| crystal | symmetry | case | theory | remark | result |
|---|---|---|---|---|---|
| InGa₆AlN₈ | F4̄3m | neutral V_N defect (next to 1 Al and 3 Ga), 32-atom host supercell | hybrid DFT (HSE06) | doubtful | net spin moment of the cell 0.500 μB; largest spin moment on one atom 0.075 μB |
| Mg₃ZnO₄ | P4̄3m | N_O defect, 1 in every 16 substituted | DFT (r2SCAN) | - | net spin moment of the cell 0.999 μB; largest spin moment on one atom 0.526 μB |
| Pb₄F₇I | Cmcm | neutral I_Pb defect (8-fold site), 24-atom host supercell | mBEEF | doubtful: the cell's symmetry or starting geometry may have kept it from a lower structure | net spin moment of the cell 3 μB; largest spin moment on one atom 1.628 μB |
| Ga3AlP4 | P3m1 | neutral Ga-on-P antisite (site 3 of 8), 48-atom cell | r2SCAN+D3(BJ) | doubtful | net spin moment of the cell 0.108 μB; largest spin moment on one atom 0.013 μB |
| Rb2LiAsO4 | Cmc21 | N substituting for O (site 3 of 3), 1 in 24 | DFT (PBEsol) | - | net spin moment of the cell 1 μB; largest spin moment on one atom 0.591 μB |
| strontium orthogermanate | Ama2 | Y_Sr defect (15-fold site), 1 in every 8 substituted | DFT (r2SCAN) | - | net spin moment of the cell 1 μB; largest spin moment on one atom 0.193 μB |
| KPO₂H₂ | C2/c | Ge_P defect, 1 in every 4 substituted | DFT-LDA | - | net spin moment of the cell 1 μB; largest spin moment on one atom 0.240 μB |
| V₂SiO₅ | I4₁/amd | Zr_V defect, 1 in every 8 substituted | r2SCAN+D3(BJ)-ATM | - | net spin moment of the cell 15 μB; largest spin moment on one atom 1.841 μB |
| MgSc₆SnN₈ | P4̄2m | neutral V_N defect (next to 1 Mg and 3 Sc), 32-atom host supercell | DFT (r2SCAN) | - | net spin moment of the cell 1 μB; largest spin moment on one atom 0.062 μB |
| NaBaGaF₆ | P312 | neutral Hᵢ defect, 27-atom host supercell | DFT (r2SCAN) | - | net spin moment of the cell 1 μB |
| lithium iodate | P3 | Cd_Li defect, 1 in every 6 substituted | WC | doubtful: the moment doesn't fit the electron count, so bands are partly filled on this k-mesh | net spin moment of the cell 0.834 μB; largest spin moment on one atom 0.035 μB |
| La₂LuScO₆ | P6̄m2 | Ti_Lu defect, 1 in every 4 substituted | r2SCAN+D3(BJ)-ATM | - | net spin moment of the cell 1 μB; largest spin moment on one atom 0.104 μB |